DFT results

| Crystal | Symmetry | Theory | Remark | Result |
|---|---|---|---|---|
| cubic V₃P | Pm3̄n | r2SCAN+SOC | - | volume of the unit cell 97.32 Å³; number of formula units Z 2 |
| orthorhombic Cu₉Al₂₇As₁₇PSe₁₈ | Pmm2 | r2SCANh | - | volume of the unit cell 1592 Å³; number of atoms in the cell 72 |
| pyrochlore cadmium pyroantimonate | - | DFT (r2SCAN) | - | volume of the unit cell 1095 Å³; number of atoms in the cell 88; volume per atom 12.44 Å³ |
| monoclinic Sc₁₀Ru₂Sn₅ | Cm | DFT (r2SCAN) | - | volume of the unit cell (34 atoms) 754.8 Å³ |
| trigonal elemental selenium | - | DFT-PBE | doubtful: it relaxed to a cell whose proportions differ from the given one's by over 8% | volume of the unit cell (3 atoms) 79.11 Å³ |
| hexagonal chromium monoarsenide (CrAs) | P6₃/mmc | DFT (r2SCAN) | - | volume of the unit cell (Z = 2) 66.84 Å³; volume per atom 16.71 Å³ |
| monoclinic CaSm₂Mo₄O₁₆ | C2/c | hybrid DFT (HSE06) | - | volume of the unit cell 1283 Å³; number of formula units Z 4 |
| KCdSb | P4/nmm | DFT-PBEsol | - | volume of the unit cell 186.9 Å³; number of atoms in the cell 6; volume per atom 31.15 Å³ |
| tetragonal MoNiCu₂ | P4mm | DFT (LDA) | - | volume of the unit cell (Z = 1) 47.05 Å³ |
| triclinic Rb₄AuI₂Cl | P1̄ | hybrid DFT (HSE06) | - | volume of the unit cell (16 atoms) 745.9 Å³; volume per atom 46.62 Å³ |
| CuW2Cl10 | P-1 | r2SCAN+U+rVV10 | - | volume of the unit cell 630.2 Å³; number of atoms in the cell 26; volume per atom 24.24 Å³ |
| monoclinic Tl₃Y₂NpS₆ | C2/m | r2SCAN+rVV10 | - | volume of the unit cell 629.3 Å³; number of atoms in the cell 24 |
| rhombohedral Hg₂Zn₃Se₅ | R3m | DFT (r2SCAN) | - | volume of the unit cell (hexagonal axes) 760.7 Å³; number of formula units Z 3 |
| ScAlN2 | I41/amd | DFT-PBE | - | volume of the unit cell 161.9 Å³; number of formula units Z 4 |
| trigonal Rb₂Pb₂AsP | P3m1 | r2SCAN+rVV10 | - | volume of the unit cell 202.0 Å³; number of formula units Z 1; volume per atom 33.67 Å³ |
| monoclinic ordered Sn₀.₅Si₀.₅O₂ | P2 | DFT-PBEsol | - | volume of the unit cell (18 atoms) 265.4 Å³ |